Calculated properties

crystal & space group & functional & result \\
\hline
6H-perovskite Ba3HoRu2O9 & - & DFT-r2SCAN & hole effective mass in the ab plane 3.0 mₑ \\
Rb$_{2}$HfSe$_{3}$ & Cmcm & r2SCAN+rVV10 & effective hole mass along the crystallographic c axis 0.24 mₑ; hole mass along the b-axis 1.4 mₑ; hole effective mass along the a axis 20 mₑ \\
LaHI$_{2}$ & R3m & r2SCAN+rVV10 & hole effective mass in the ab plane 1.4 mₑ; effective hole mass along the crystallographic c axis 2.1 mₑ \\
Tl$_{3}$CuO$_{2}$ & Pnnm & r2SCAN+rVV10 & hole mass along the b-axis 0.26 mₑ; hole effective mass along the a axis 0.73 mₑ; effective hole mass along the crystallographic c axis 1.9 mₑ \\